When Ce1 F8 Pb2 (C2/m) is calculated with HSE06, the theoretical direct band gap is 2.64 eV, the theoretical Eg^SOC is 2.53 eV and the theoretical direct band gap with SOC is 2.55 eV.
We ran HSE06 on Ba1 F5 N1 W1 (Pna2₁) and found that its theoretical direct band gap is 4.66 eV and its volumetric mass density is 5.10 g/cc.
We ran HSE06 on As1 In1 Te3 (R3m) and found that its theoretical direct band gap is 0.92 eV.
When C₁₃H₁₅F₅OZn (P1̄) is calculated with HSE06, the theoretical direct band gap is 5.50 eV and the theoretical Eg^SOC is 5.45 eV.
We ran HSE06 on Ba1 In2 La2 Se7 (Pbam) and found that its theoretical direct band gap is 1.60 eV.
When Ba(ClO₄)₂·3H₂O (P6₃/m) is calculated with HSE06, the theoretical direct band gap is 7.76 eV and the theoretical Eg^SOC is 7.71 eV.
We ran HSE06 on WO3 (P21/c) and found that its theoretical direct band gap is 2.91 eV, its theoretical Eg^SOC is 2.81 eV and its theoretical direct band gap with SOC is 2.89 eV. As measured, WO3 (monoclinic, P21/c) has a band gap of 2.8 eV. As measured, WO3 (phase not stated) has a band gap of 2.8 eV (indirect, approximate).
We ran r2SCAN+rVV10 on Mn2 S5 Sc2 (C2/m) and found that its theoretical direct band gap is 0.92 eV.
When Ba3 Ir1 O6 Sc1 (R3̄c) is calculated with HSE06, the theoretical direct band gap is 3.55 eV, the theoretical Eg^SOC is 3.38 eV and the theoretical direct band gap with SOC is 3.44 eV.
We ran HSE06 on C₄₄H₂₂F₄N₄ (P1̄) and found that its theoretical direct band gap is 0.80 eV and its theoretical Eg^SOC is 0.80 eV.
When F1 Gd1 H1 I1 (R3̄m) is calculated with HSE06, the theoretical direct band gap is 4.37 eV and the theoretical Eg^SOC is 3.91 eV.
We ran r2SCAN+U+rVV10 on Br6 Cr1 Cs2 V1 (C2/m) and found that its theoretical direct band gap is 1.35 eV.